{"formula": "m-hafnia", "case": "S-for-O substitution neighboring Cu in an interstitial position (S_O–Cu_i)", "xc": "r2SCAN", "remark": "the host may rearrange around S_O–Cu_i(+8); S_O–Cu_i(+8) may not be converged; S_O–Cu_i(+7) may not be converged; the host may rearrange around S_O–Cu_i(+7); a level of S_O–Cu_i may be missing", "transition level above valence band (+8/+7) [eV]": -0.28}
{"formula": "Nb2Se9", "sg": "P-1", "case": "Sb on Se's site, site 2i at 0.08 0.84 0.17", "xc": "r2SCAN+rVV10 with HSE06 band edges", "remark": "further charges may be stable", "transition level above valence band (0/-1) [eV]": 0.65, "transition level below conduction band (0/-1) [eV]": 0.83}
{"formula": "BaCa5Te6", "sg": "C2/m", "case": "I-for-Te substitution (I_Te), site 8j at 0.24 0.33 0.74", "xc": "HSE06", "remark": "further charges may be stable", "transition level above valence band (+1/0) [eV]": 2.22, "transition level below conduction band (+1/0) [eV]": 0.04}
{"formula": "Be2C", "sg": "Fm-3m", "case": "C vacancy", "xc": "r2SCAN with HSE06 band edges", "remark": "further charges may be stable", "transition level above valence band (+2/+1) [eV]": 1.57, "transition level below conduction band (+2/+1) [eV]": 0.34}